Computed values

Compound & Space group & System & Theory & Energy of the cheapest swap of two unlike atoms [eV] \\
\hline
orthorhombic IrMn$_2$ & #65 & elements: metals & r2SCAN & 0.56 \\